Calculated properties

r²SCAN+rVV10 predicts that U$_{2}$O$_{3}$Br$_{4}$ in C2/m has an electron mass within layers of 6.1 m_e, an electron density of states mass of 10 m_e, an effective density of conduction states at 300 K of 8.4e+20 per cm³, a distance to the next conduction band of its spin of 0.00 eV, a hole density of states mass of 41 m_e and an effective density of valence states at 300 K of 6.5e+21 per cm³.
r²SCAN+U+rVV10 predicts that Fe$_{3}$IBr$_{7}$ in P1 has an electron mass within layers of 6.9 m_e, an electron density of states mass of 9.7 m_e, an effective density of conduction states at 300 K of 7.6e+20 per cm³, a distance to the next conduction band of its spin of 0.05 eV, a hole mass of 2.1 m_e and a hole mass within layers of 1.5 m_e.